* InGaZnO4 (space group P2/m, no. 10), gallium antisite on the zinc site paired with a lithium atom occupying a zinc lattice site, ordered alloy: PBE0 pair binding energy (positive means attraction) for (Ga_Zn-Li_Zn)^{•} formed from Ga_Zn^{•} + Li_Zn^{×} 0.09 eV, pair binding energy (positive means attraction) for (Ga_Zn-Li_Zn)^{×} formed from Ga_Zn^{•} + Li_Zn′ 0.45 eV
* SrBiCr2O6 (space group P1, no. 1): r2SCAN+U 44 component of the elastic stiffness tensor in Voigt notation 92.6 GPa, 55 component of the elastic stiffness tensor in Voigt notation 92.2 GPa, 66 component of the elastic stiffness tensor in Voigt notation 74.2 GPa, 14 component of the elastic stiffness tensor in Voigt notation 0.1 GPa, 15 component of the elastic stiffness tensor in Voigt notation 17.1 GPa, 16 component of the elastic stiffness tensor in Voigt notation 12.5 GPa